Computed values

Cs2LiInCl6 in R-3m by r2SCAN+rVV10 -> VB1–VB2 splitting 0.01 eV